Formula & Space group & System & Method & Result \\
\hline
Mg2Ir2P & P4/mbm & - & r²SCAN & field gradient Vzz (Mg) 2.19 ×10²¹ V/m²; field gradient's asymmetry (Mg) 0.04; quadrupole coupling size (Mg) 10.5 MHz; highest NQR line (Mg) 3.16 MHz; field gradient Vzz (P) 5.34 ×10²¹ V/m²; field gradient's asymmetry (P) 0.00 \\
cubic GaP(100) on a cubic Cu₃NbS₄(100) substrate, lattice match 2 & - & - & r2SCAN+rVV10 with HSE06 band edges & valence offset (film less substrate) 1.42 eV; conduction offset (film less substrate) 1.05 eV \\
rhombohedral SrCa₂PdPt₈ & R-3m & - & r²SCAN & permittivity at 633 nm (ε1) -9.9; permittivity at 633 nm (ε2) 23 \\
orthorhombic HfZrCu₃ & Cmcm & - & r²SCAN & net moment 0.06 μB per atom \\
cubic Ir₂HgGa & Fm-3m & - & vdW-DF-cx & volume 15.7 Å³ per atom \\
orthorhombic Sr₂HfTe₄ & Pbam & - & r2SCAN+rVV10 & energy above hull 86 meV/atom; cohesive energy 4.44 eV/atom; density 5.92 g/cm³; formation energy with spin-orbit coupling -1.492 eV/atom \\
cubic Cs₂NaFeF₆ & Fm-3m & (111) face & r²SCAN & surface ionization energy 5.05 eV \\
CaMgAg & P-62m & - & r²SCAN & volume 24.9 Å³ per atom \\